First-principles data

According to Boltzmann equation in PET-MAD, on a structure that the potential relaxed and DFT didn't, LaLuO₂Te in P4/nmm (temperature: 300) has a relative coherence contribution to the lattice thermal conductivity at room temperature (BTE, machine-learned potential) of 2 %, a fractional four-phonon scattering rate Γ_4/Γ_tot of heat-carrying phonons at room temperature from the Boltzmann transport equation (BTE) using an ML interatomic potential of 10 % and a phonon mean free path at which the normalized cumulative κ_L reaches 0.5 (BTE with an MLFF, T = 300 K) of 16.5 nm.

According to Boltzmann equation in PET-MAD, on a structure that the potential relaxed and DFT didn't, BaInGaP₂ in P6̄m2 (temperature: 300) has a relative coherence contribution to the lattice thermal conductivity at room temperature (BTE, machine-learned potential) of 2 %, a fractional four-phonon scattering rate Γ_4/Γ_tot of heat-carrying phonons at room temperature from the Boltzmann transport equation (BTE) using an ML interatomic potential of 7 % and a phonon mean free path at which the normalized cumulative κ_L reaches 0.5 (BTE with an MLFF, T = 300 K) of 44.1 nm.

At the Boltzmann equation in PET-MAD, on a structure that the potential relaxed and DFT didn't level, CaHg₂TeO₆ in P2₁/c (temperature: 300) shows a relative coherence contribution to the lattice thermal conductivity at room temperature (BTE, machine-learned potential) of 21 %, a fractional four-phonon scattering rate Γ_4/Γ_tot of heat-carrying phonons at room temperature from the Boltzmann transport equation (BTE) using an ML interatomic potential of 13 % and a phonon mean free path at which the normalized cumulative κ_L reaches 0.5 (BTE with an MLFF, T = 300 K) of 21.3 nm.

At the Boltzmann equation in PET-MAD, on a structure that the potential relaxed and DFT didn't level, Ag4SiO4 in I-4m2 (temperature: 300) shows a relative coherence contribution to the lattice thermal conductivity at room temperature (BTE, machine-learned potential) of 17 %, a fractional four-phonon scattering rate Γ_4/Γ_tot of heat-carrying phonons at room temperature from the Boltzmann transport equation (BTE) using an ML interatomic potential of 27 % and a phonon mean free path at which the normalized cumulative κ_L reaches 0.5 (BTE with an MLFF, T = 300 K) of 5.6 nm.